Computed values

Task: estimate the PET-OMat-S (machine-learned potential) result for ScZr2Zn6 (P6/mmm).
Answer: volume of the unit cell 157.2 Å³ and number of atoms in the cell 9

Task: estimate the r²SCAN+rVV10 result for orthorhombic Pt₄CuSb₃ (platinum copper antimonide) (#55).
Answer: volume of the unit cell (16 atoms) 292.5 Å³

Task: estimate the MACE-MPA-0+D3(BJ) (machine-learned potential) result for rhombohedral La₂Te₂S (#166).
Answer: volume of the unit cell (hexagonal axes, Z = 3) 518.4 Å³

Q: What does r²SCAN+D3(BJ) give for trigonal HgGaSTe (#164)?
A: The volume of the unit cell is 203.2 Å³, the number of atoms in the cell is 8 and the volume per atom is 25.40 Å³.

Task: estimate the DFT-r2SCAN result for monoclinic Y-Cu compound Y₅Cu₂ (#15).
Answer: volume of the unit cell (Z = 4) 747.0 Å³ and volume per atom 26.68 Å³

Task: estimate the DFT-r2SCAN result for trigonal CdHgSSe (#156).
Answer: volume of the unit cell 110.2 Å³ and number of formula units Z 1

Task: estimate the DFT-r2SCAN result for monoclinic K₃ReN₃ (potassium rhenium nitride) (#14).
Answer: volume of the unit cell (Z = 4) 549.1 Å³

Q: What does r²SCAN+rVV10 give for orthorhombic KNbO₂F₂ (#36)?
A: The volume of the unit cell is 369.8 Å³, the number of atoms in the cell is 24 and the volume per atom is 15.41 Å³.

Q: What does DFT-PBEsol give for tetragonal CaFeIrGe₂ (calcium iron iridium germanide) (#119)?
A: The volume of the unit cell is 169.0 Å³ and the number of atoms in the cell is 10.

Q: What does EAM (force field) give for PdPtNi6 (Pmm2)?
A: The volume of the unit cell is 93.74 Å³ and the number of formula units Z is 1.

Q: What does GFN1-xTB (tight binding) give for trigonal NbMoS₂Se₂ (#156)?
A: The volume of the unit cell (Z = 1) is 105.9 Å³.

Q: What does MACE-MPA-0 (machine-learned potential) give for BaPbSr2Hf4O12 (I4/mmm)?
A: The volume of the unit cell (Z = 2) is 576.1 Å³ and the volume per atom is 14.40 Å³.

Task: estimate the r²SCAN+U result for monoclinic Y₂V₃O₉ (yttrium vanadium oxide) (#4).
Answer: volume of the unit cell (Z = 4) 637.8 Å³ and volume per atom 11.39 Å³

Task: estimate the PET-OMat-S (machine-learned potential) result for tetragonal Hf₄CN₂ (#119).
Answer: volume of the unit cell (14 atoms) 189.9 Å³

Task: estimate the rVV10 result for HfSnS2Se2 (Pm).
Answer: volume of the unit cell 152.1 Å³, number of atoms in the cell 6 and volume per atom 25.35 Å³

Q: What does DFT-PBEsol give for Fe5SiGe2 (I4/mmm)?
A: The volume of the unit cell is 175.1 Å³ and the number of formula units Z is 2.